{"compound": "MnPd6In", "space_group": "P4/mmm", "method": "MS2", "conventional cell volume (Z = 1) [Å³]": 120.3, "volume per atom [Å³]": 15.04}
{"compound": "MgZn2S2Se", "space_group": "Imm2", "method": "DFT (PBEsol)", "conventional cell volume (Z = 2) [Å³]": 255.9}
{"compound": "YC2", "space_group": "Cmmm, No. 65", "method": "r2SCAN meta-GGA", "remark": "doubtful: the cells may differ in a second way, such as a distortion that only some of them made, so their differences needn't come from the stated change", "conventional cell volume (Z = 2) [Å³]": 66.11}
{"compound": "MgZnSSe", "space_group": "P3m1", "method": "DFT (PBE)", "conventional cell volume [Å³]": 374.0, "number of formula units Z": 4}